Calculated properties

* Lu2Ba3S6 (I4/mmm, No. 139): r2SCAN+D3(BJ)-ATM minimum optical phonon frequency ω_min at the Γ point (imaginary modes negative) 34.25 1/cm, relative permittivity εr (electronic contribution, averaged over directions) 4.885, mean long-wavelength refractive index 2.210
* zinc-blende MgSe (F-43m), +3% biaxial strain in the (001) plane, other dimensions held: r2SCAN+D3(BJ) minimum optical phonon frequency ω_min at the Γ point (imaginary modes negative) 251.6 1/cm, relative permittivity εr (electronic contribution, averaged over directions) 4.239, mean long-wavelength refractive index 2.059, refractive index difference ne − no -0.006 [experimental value: unstrained MgSe (phase not stated): refractive index = 2.42 (at 589 nm); unstrained MgSe (rock salt, Fm-3m): electronic permittivity = 5.9]
* Ni3Sb (Pm-3m, No. 221): hybrid DFT (HSE06) minimum optical phonon frequency ω_min at the Γ point (imaginary modes negative) 151.3 1/cm
* CdBeSeTe (Pmm2, No. 25): hybrid DFT (HSE06) minimum optical phonon frequency ω_min at the Γ point (imaginary modes negative) 68.97 1/cm
* B2PAs (I-42d), -4.5% uniaxial strain along [110], other dimensions held: DFT (r2SCAN) minimum optical phonon frequency ω_min at the Γ point (imaginary modes negative) 223.9 1/cm
* Au3Cr (Pm-3m, No. 221): PET-OMat-S (machine-learned potential) minimum optical phonon frequency ω_min at the Γ point (imaginary modes negative) 72.38 1/cm
* CrCdF6 (R-3, No. 148): PET-OMat-S (machine-learned potential) minimum optical phonon frequency ω_min at the Γ point (imaginary modes negative) 100.4 1/cm
* 2H-tungsten diselenide: rVV10 minimum optical phonon frequency ω_min at the Γ point (imaginary modes negative) 20.99 1/cm
* Rh2Re (Cmcm, No. 63), at 5 GPa: DFT (r2SCAN) minimum optical phonon frequency ω_min at the Γ point (imaginary modes negative) 104.1 1/cm
* fluorine (F) (Fmmm, No. 69), at 2 GPa: DFT (LDA) minimum optical phonon frequency ω_min at the Γ point (imaginary modes negative) -77.78 1/cm
* ZrTaSi (I4/mmm): DFT-PBEsol minimum optical phonon frequency ω_min at the Γ point (imaginary modes negative) 137.5 1/cm
* MgAg2SiS4 (I-42m): DFT-PBEsol minimum optical phonon frequency ω_min at the Γ point (imaginary modes negative) 50.72 1/cm